Computed values

1. Au4Zn3Al (space group I4/mmm): DFT (r2SCAN) worst-axis ρ$_{0λ}$ 10.4 ×10⁻¹⁶ Ω m²
2. Pd$_3$InSb$_2$ (space group P2$_1$/m, no. 11): DFT (r2SCAN) worst-axis ρ$_{0λ}$ 28.3 ×10⁻¹⁶ Ω m²
3. CuAgAuZn (space group I-4m2, no. 119): DFT (r2SCAN) worst-axis ρ$_{0λ}$ 7.99 ×10⁻¹⁶ Ω m²
4. Sc2AlN (space group P63/mmc): DFT (r2SCAN) worst-axis ρ$_{0λ}$ 48.0 ×10⁻¹⁶ Ω m²
5. Y$_3$Ga$_8$ (space group C2/m, no. 12): DFT (r2SCAN) worst-axis ρ$_{0λ}$ 35.6 ×10⁻¹⁶ Ω m²
6. SrPdAl$_3$ (space group Cmcm, no. 63): DFT (r2SCAN) worst-axis ρ$_{0λ}$ 24.6 ×10⁻¹⁶ Ω m²
7. ScMgNi (space group I4mm, no. 107): DFT (r2SCAN) worst-axis ρ$_{0λ}$ 14.5 ×10⁻¹⁶ Ω m²
8. NbSe$_3$ (space group Cmcm, no. 63): r²SCAN+rVV10 worst-axis ρ$_{0λ}$ 82.0 ×10⁻¹⁶ Ω m²
9. Y$_3$Ag$_2$Al$_9$ (space group Immm, no. 71): DFT (r2SCAN) worst-axis ρ$_{0λ}$ 42.7 ×10⁻¹⁶ Ω m²
10. Ti5MoPd4 (space group P4/mmm): DFT (r2SCAN) worst-axis ρ$_{0λ}$ 18.7 ×10⁻¹⁶ Ω m²
11. Sr$_2$ScIr$_4$Sn$_3$ (space group P-4m2, no. 115): DFT (r2SCAN) worst-axis ρ$_{0λ}$ 38.5 ×10⁻¹⁶ Ω m²
12. Hf2TiPd4P4 (space group Pm): DFT (r2SCAN) worst-axis ρ$_{0λ}$ 302 ×10⁻¹⁶ Ω m²
13. Y$_2$ScPtAu$_2$In$_3$ (space group Amm2, no. 38): DFT (r2SCAN) worst-axis ρ$_{0λ}$ 42.3 ×10⁻¹⁶ Ω m²
14. Hf$_4$ZnAlC$_2$ (space group P-6m2, no. 187): DFT (r2SCAN) worst-axis ρ$_{0λ}$ 61.7 ×10⁻¹⁶ Ω m²
15. Pd$_{12}$CuGa$_3$ (space group P4/mmm, no. 123): DFT (r2SCAN) worst-axis ρ$_{0λ}$ 17.1 ×10⁻¹⁶ Ω m²
16. Sc$_6$C$_3$S (space group P2$_1$/m, no. 11): DFT (r2SCAN) worst-axis ρ$_{0λ}$ 163 ×10⁻¹⁶ Ω m², current spin polarisation P 22 %